Simulation summary

LuHf4N5 (space group R-3m); r2SCAN; total magnetic moment: 0.00 μB/formula unit
ZrF4 (space group I4/mmm); r2SCAN; magnetic moment: 0.00 μB/formula unit
Mn4(C2O4)(PO4)2·2H2O (space group P21/c); r2SCAN+U+rVV10; net magnetic moment per formula unit: 0.00 μB
CdRbCs₂I₄Cl (space group I4/mcm, tetragonal); r2SCAN+rVV10; magnetic moment: 0.00 μB/formula unit
MgZnTe2 (space group P-4m2); r2SCAN+rVV10; net magnetic moment: 0.00 μB/formula unit
PtPd₃ (space group P-6m2, hexagonal); r2SCAN; net magnetic moment per formula unit: 1.67 μB
ScCs₃I₆ (space group Fm-3m, cubic); r2SCAN+rVV10; net moment: 0.00 μB per formula unit
Cr2RhTe6 (space group P-31m); r2SCAN+rVV10; total spin moment: 0.00 μB per formula unit
MnBe₂F₆ (space group C2/c, monoclinic); r2SCAN+U+rVV10 (remark: the magnetic order is undecided); net moment: 5.00 μB/formula unit
GaMg₂AgTe₄ (space group I-42m, tetragonal); HSE06; total magnetic moment per formula unit: 0.00 μB
V₂PtCoSi₄ (space group Pm, monoclinic); vdW-DF-cx; magnetic moment per formula unit: 0.26 μB
V₂MnTe₄ (space group Cm, monoclinic); r2SCAN (remark: another spin order may be lower); net moment: 3.86 μB/formula unit